Crystal & Symmetry & Case & Theory & Remark & Result & measured \\
\hline
α-tellurium dioxide & P4$_1$2$_1$2 & - & DFT (r2SCAN) & - & mean α$_L$ (100 K) 9.9 ppm/K; mean α$_L$ (200 K) 14.0 ppm/K; mean α$_L$ (300 K) 15.4 ppm/K; mean α$_L$ (400 K) 15.9 ppm/K; mean α$_L$ (500 K) 16.2 ppm/K; mean α$_L$ (700 K) 16.4 ppm/K & linear thermal expansion coefficient = 17.7 10⁻⁶/K (paratellurite, single crystal, along a, 293 K) \\
monoclinic La$_3$Y$_2$NbN$_6$ & C2/m & - & DFT (r2SCAN) & - & N_5d(E$_F$) of La in states/(eV·La atom) 0.40; N_4f(E$_F$) of La in states/(eV·La atom) 0.072; N_4d(E$_F$) of Y in states/(eV·Y atom) 0.22; N_4d(E$_F$) of Nb in states/(eV·Nb atom) 0.37; N_2p(E$_F$) of N in states/(eV·N atom) 0.079 & - \\
rock-salt lead polonide & - & - & r²SCAN+rVV10 & - & single-axis rms displacement u$_{rms}$ (Pb, 0 K) 0.044 Å; single-axis rms displacement u$_{rms}$ (Po, 0 K) 0.038 Å & - \\
trigonal CaIr$_2$P$_2$ & P3$_2$21 & - & DFT (r2SCAN) & - & elastic tensor component C$_{11}$ 202 GPa; elastic tensor component C$_{12}$ 121 GPa; elastic tensor component C$_{13}$ 111 GPa; elastic tensor component C$_{33}$ 257 GPa; elastic tensor component C$_{44}$ 68.4 GPa; elastic tensor component C$_{14}$ 4.9 GPa & - \\
monoclinic K$_3$AgZr$_2$Se$_6$ & C2/m & - & r²SCAN+rVV10 & - & electron mass 9° off the a-axis 0.78 m₀; electron effective mass along b 1.1 m₀; effective mass of electrons at an angle of 9° to the normal of the ab plane 2.4 m₀ & - \\
triclinic C$_{20}$H$_{14}$F$_4$I$_2$N$_4$O$_2$ & P$\bar{1}$ & - & r²SCAN+rVV10 & - & splitting of the top two valence bands 0.22 eV & - \\
tetragonal Ag$_2$MnSnS$_4$ & I$\bar{4}$ & - & DFT (r2SCAN) & - & hole eff. mass (ab plane) 1.7 m₀; m$_h$* (∥ c) 5.0 m₀ & - \\
FeGa3 & P42/mnm & Fe vacancy, in the growth that favours it most & r²SCAN with HSE06 band edges & further charges may be stable & ΔE$_f$(q = +2) with the Fermi energy at the VBM 1.30 eV; ΔE$_f$(q = +1) with the Fermi energy at the VBM 0.98 eV; ΔE$_f$(q = -1) with the Fermi energy at the VBM 2.07 eV; ΔE$_f$(q = -2) with the Fermi energy at the VBM 2.88 eV & - \\
cubic Sr$_3$BiI$_3$ & Pm$\bar{3}$m & - & r²SCAN+rVV10 & - & average QTAIM atomic volume of Sr 21.2 Å^3; average QTAIM atomic volume of Bi 61.4 Å^3; average QTAIM atomic volume of I 56.0 Å^3 & - \\
trigonal YAlN$_2$ & P3m1 & -3% uniaxial strain along [1-100] & QSGW & - & computed E$_g$ (direct) 4.304 eV & - \\
tetragonal SrO$_2$ (strontium peroxide) & I4/mmm & - & r²SCAN + spin-orbit coupling & - & VB spin splitting 0.00 meV; linear-in-k valence-band spin-splitting parameter 0.00 eV Å; spin splitting of the conduction band 0.00 meV; linear spin-splitting coefficient of the conduction band 0.00 eV Å & - \\
ErCuAs2 & P4/nmm & - & DFT (r2SCAN) & - & zz component of the Cu electric-field-gradient tensor in its principal axis system 0.99 ×10²¹ V/m²; asymmetry parameter η of the Cu EFG tensor 0.00; absolute value of eQV_zz/h at the copper nucleus 5.27 MHz; Cu NQR frequency ν$_{NQR}$ (highest line) 2.64 MHz & - \\
monoclinic NiGa$_2$MoO$_6$ & C2/c & - & r²SCAN+U & - & mean Ni spin magnetic moment including the spin polarization it induces 2 μ_B; mean Mo spin magnetic moment including the spin polarization it induces 2 μ_B & - \\
Sc6RuTe2 & P-62m & - & DFT (r2SCAN) & - & average QTAIM atomic volume of Sc 14.0 Å^3; average QTAIM atomic volume of Ru 39.5 Å^3; average QTAIM atomic volume of Te 37.7 Å^3 & - \\
trigonal TaNb$_2$MoP$_4$ & P3m1 & on the lattice of TaW2MoP4 & DFT (PBEsol) & - & phonon resistivity ρ$_{ph}$ perpendicular to c at T = 300 K 22.49 uOhm cm; c-axis resistivity due to electron-phonon scattering at 300 K 20.83 uOhm cm; e-ph coupling constant 0.190; mean free path of electrons at 300 K 12.24 nm & - \\
cubic Sc$_2$NiPt & Fm$\bar{3}$m & - & DFT (r2SCAN) & - & intraband plasma frequency 6.17 eV; square root of the mean-square Fermi velocity 6.23 ×10⁵ m/s; ρ·λ 8.31 ×10⁻¹⁶ Ω m² & - \\
Pt2AlSi & P21/m & - & DFT (r2SCAN) & - & product of resistivity and electron mean free path along the least favourable axis 16.5 ×10⁻¹⁶ Ω m² & - \\
CoNiZnAl & P4mm & - & DFT (r2SCAN) & - & intraband plasma frequency 4.40 eV; square root of the mean-square Fermi velocity 5.36 ×10⁵ m/s; ρ·λ 14.3 ×10⁻¹⁶ Ω m²; ħω_p,min 3.59 eV; maximum plasma frequency 4.75 eV; ρλ product along the best axis 11.8 ×10⁻¹⁶ Ω m² & - \\
trigonal GaGeO$_3$ & P$\bar{3}$1m & - & HSEsol & - & computed min. direct gap 4.16 eV; computed fundamental gap including spin–orbit effects 4.06 eV; crystallographic density D$_x$ 5.19 g cm⁻³; energy above the convex hull of competing phases 51 meV/atom & - \\
tetragonal YRh$_2$Si$_2$ & I4/mmm & - & DFT (r2SCAN) & - & shear modulus of elasticity 96 GPa; E-modulus 242 GPa & - \\
orthorhombic TiNiRuPt & Pmmm & - & DFT (r2SCAN) & - & magnitude of the Ni spin magnetic moment with spin-orbit coupling 0.33 μ_B; magnitude of the Ru spin magnetic moment with spin-orbit coupling 0.24 μ_B; net spin moment with SOC 0.51 μB per formula unit & - \\
RaPbZrTiO6 & P4mm & - & DFT (r2SCAN) & - & average QTAIM atomic volume of Ra 24.1 Å^3; average QTAIM atomic volume of Pb 20.9 Å^3; average QTAIM atomic volume of Zr 10.7 Å^3; average QTAIM atomic volume of Ti 7.0 Å^3; average QTAIM atomic volume of O 13.4 Å^3 & - \\
rhombohedral La$_2$ScNi$_9$ & R$\bar{3}$m & - & DFT (r2SCAN) & - & computed band gap 0.0 eV & - \\
Cd3ZnTe4 & I-42m & Cd vacancy, site 2a at 0 0 0 & r²SCAN+rVV10 with HSE06 band edges & - & E$_{ZPL}$ (electron capture, initial charge +2) 1.29 eV; relaxation energy for electron capture in charge state +2 1.44 eV & - \\